Computed values

AlCoIrZr (space group #216)
functional: DFT (r2SCAN)
cell volume V (16 atoms): 241.6 Å³

Sr2AuP (space group R3m)
functional: PET-OMat-S (machine-learned potential)
unit cell volume (hexagonal axes): 388.4 Å³
number of atoms in the cell: 12

covellite CuS (space group P63/mmc)
functional: r2SCAN+rVV10
volume of the unit cell: 198.6 Å³
number of formula units Z: 6

AlIrU (space group #189)
functional: DFT (PBEsol)
conventional cell volume: 163.3 Å³
number of atoms in the cell: 9

Zr3La4O12 (space group #2)
functional: DFT (r2SCAN)
volume of the conventional unit cell: 284.6 Å³
number of formula units Z: 1

ordered Sn0.375Si0.125Ge0.5 (space group #215)
functional: DFT (r2SCAN)
unit cell volume (8 atoms): 213.4 Å³

lead chloride (space group #225)
functional: DFT (PBEsol)
conventional cell volume: 331.8 Å³
number of atoms in the cell: 12

AlCu5Y2Sr2 (space group #160)
functional: DFT (r2SCAN)
unit cell volume (hexagonal axes, 30 atoms): 717.9 Å³
volume per atom: 23.93 Å³

Li7Rh (space group #225)
functional: DFT (PBEsol)
unit cell volume (Z = 4): 485.1 Å³
volume per atom: 15.16 Å³

TiTaMoIr (space group F-43m)
functional: PET-MAD-S 1.6 (machine-learned potential)
unit cell volume: 253.0 Å³
number of atoms in the cell: 16

IrLaAsO (space group #129)
functional: DFT (r2SCAN)
conventional cell volume (8 atoms): 145.8 Å³

Cr6ThO8 (space group Cmmm)
functional: hybrid DFT (HSE06)
volume of the conventional unit cell: 374.7 Å³
number of atoms in the cell: 30